Simulation summary

CaCrO(AsO4) [C2/c], at 300 K; r2SCAN+U; cubic anharmonic force as a percentage of the harmonic force at classical thermal displacements 15; % of heat-carrying phonon scattering from 4ph processes 10; coherence contribution to lattice thermal conductivity in percent 10
tetragonal W₅Si₂ [I4/mmm, tetragonal]; r²SCAN; ρ 15.61 g/cm^3; energy relative to competing phases 2 meV per atom; cohesive energy per atom 7.16 eV atom⁻¹; total DOS at the Fermi energy 0.31 per eV per atom
tetragonal Y₂RhAu₃Ga₄ [P4̄m2, tetragonal]; r²SCAN; unscreened intraband plasma energy 4.53 eV; minimum unscreened ħω_p over polarizations 4.38 eV; lowest plasmon energy ħω_pl 13.92 eV; plasmonic FOM (−Re ε/Im ε) at 633 nm 0.18; fraction of incident sunlight absorbed by an opaque specimen 40 %; T_vis of a 10 nm film 29 %
tetragonal Sc₃TiCo₄ [P4/mmm, tetragonal]; r²SCAN; first-neighbor distance r(Ti–Co) 2.59 angstrom; first-neighbor distance r(Sc–Co) 2.68 angstrom
orthorhombic SrLa₂Ga₄ [Immm, orthorhombic]; r²SCAN; distance between nearest gallium atoms 2.49 angstrom; first-neighbor distance r(La–Ga) 3.22 angstrom; first-neighbor distance r(Sr–Ga) 3.40 angstrom
rhombohedral KAsF₆ [R3̄m, rhombohedral]; r2SCAN shifted to the HSE06 gap; long-wavelength limit of the optical refractive index n_∞ 1.41; high-frequency relative permittivity 1.98; 589 nm refractive index 1.41; Δn(λ → ∞) 0.009; refractive-index anisotropy at 589 nm 0.009; V_d 110
hexagonal ordered Hf₀.₅Ti₀.₅N [P6₃/mmc, hexagonal]; r²SCAN; interband imaginary permittivity ε″ at 0.5 eV 9.3; interband imaginary permittivity ε″ at 0.75 eV 19; interband imaginary permittivity ε″ at 1 eV 29; interband imaginary permittivity ε″ at 1.25 eV 37; interband imaginary permittivity ε″ at 1.5 eV 38; interband imaginary permittivity ε″ at 2 eV 28
trigonal Al₆NP₄As [P3m1, trigonal], P = 6 GPa; r²SCAN; median energy of optical transitions 5.564 eV
trigonal BaLa₂Co [P3̄m1, trigonal]; r²SCAN; elastic tensor component C11 40.7 GPa; elastic tensor component C12 22.2 GPa; elastic tensor component C13 11.0 GPa; elastic tensor component C33 28.0 GPa; elastic tensor component C44 9.5 GPa; elastic tensor component C14 -5.6 GPa
triclinic C₁₃H₁₇NO₂S [P1̄, triclinic]; HSE06; calculated direct band gap 4.21 eV; calculated band gap including spin-orbit coupling 4.15 eV
orthorhombic BaAuGe₂ [Cmcm, orthorhombic]; r²SCAN; shear modulus G 24.2 GPa; Young's modulus 62.8 GPa; ν 0.30; ρ 7.56 g/cm^3; hydrostatic bulk modulus 48.7 GPa; elastic anisotropy index Aᵁ 2.4
tetragonal Ca₂LaAu₂ [P4/mbm, tetragonal]; r²SCAN; T_vis of a 10 nm film 38 %; width of the energy range where the principal components of Re ε differ in sign 0.00 eV; average interband contribution to Im(ε) in the 800–2500 nm range 38